{"compound": "CaNi4Ag", "space_group": "F-43m", "method": "r²SCAN", "reflectance (450 nm) [%]": 59, "reflectance (550 nm) [%]": 59, "reflectance (633 nm) [%]": 59, "reflectance (650 nm) [%]": 59}